| formula | symmetry | system | method | remark | binding energy (positive if they attract) (Ga_Zr(0) + Ge_Zr(0) → Ga_Zr–Ge_Zr(0)) [eV] | binding energy (positive if they attract) (Ga_Zr(-1) + Ge_Zr(0) → Ga_Zr–Ge_Zr(-1)) [eV] | binding energy (positive if they attract) (Ga_Zr(-1) + Ge_Zr(-2) → Ga_Zr–Ge_Zr(-3)) [eV] |
|---|---|---|---|---|---|---|---|
| monoclinic ZrO$_{2}$ | No. 14 | pair made of Zr-site Ge and Zr-site Ga | HSE | a level of Ga_Zr–Ge_Zr may be missing | 0.43 | 0.34 | -0.01 |